Simulation summary

According to HSE06, Al₈PAs₅Sb₂ (R3m) ((112̄0) plane strained biaxially by +1%) has a calculated energy band gap of 1.06 eV.

At the r2SCAN+rVV10 level, KIrCl₄ (C2/c) shows a calculated energy band gap of 2.35 eV.